DFT results

trigonal CaCl₆InY (space group P-31c) was studied in r²SCAN+rVV10, where its valence-band separation E_v1 − E_v2 equals 0.33 eV.
Within r²SCAN, trigonal CsLiO₄Se (space group P31c) is found to have a valence-band separation E_v1 − E_v2 of 0.00 eV.
tetragonal BeMgP₄Sn₂ (space group I-4) was studied in r²SCAN, where its valence-band separation E_v1 − E_v2 equals 0.00 eV.
triclinic C₆H₁₀Cl₂N₂O (space group P-1) was studied in r²SCAN+rVV10, where its valence-band separation E_v1 − E_v2 equals 0.00 eV.
monoclinic As₂O₁₃Pb₈ (space group C2/m) was studied in r²SCAN, where its valence-band separation E_v1 − E_v2 equals 0.01 eV.
cubic Ru₂SiZr (space group Fm-3m) was studied in r²SCAN, where its valence-band separation E_v1 − E_v2 equals 0.00 eV.
tetragonal Na₂RbSe₄Ta (space group I-42m) was studied in r²SCAN+rVV10, where its valence-band separation E_v1 − E_v2 equals 0.00 eV.
Within r²SCAN+rVV10, monoclinic C₈H₁₃ClN₄O₃ (space group C2) is found to have a valence-band separation E_v1 − E_v2 of 0.00 eV.